DFT results

Within r2SCAN shifted to the HSE06 gap, Ca2CdO2Cl2 [C2/m] is found to have a b-axis refractive index at 589 nm of 1.82, a principal refractive index at 589 nm (axis nearly normal to the ab plane) of 1.82 and a principal refractive index at 589 nm (9° from a) of 1.84.
Within r2SCAN shifted to the HSE06 gap, BaNiScS3 [P-1] is found to have a principal refractive index at 589 nm (34° from a) of 1.81, a refractive index at 589 nm in a direction 33° from the b axis of 2.62 and a principal refractive index at 589 nm (56° from a) of 3.10.
triclinic C15H9BrN2O3S [P-1, #2] was studied in r2SCAN+rVV10 shifted to the HSE06 gap, where its refractive index at 589 nm in a direction 43° from the b axis equals 1.83, its principal refractive index at 589 nm (36° from a) equals 2.02 and its refractive index at 589 nm at 30° to the c axis equals 2.27.
Within r2SCAN shifted to the HSE06 gap, GdVO4 [P4/nbm] is found to have an ordinary index n_o at 589 nm (E ⊥ c) of 2.24 and a RI at 589 nm (along c) of 2.39.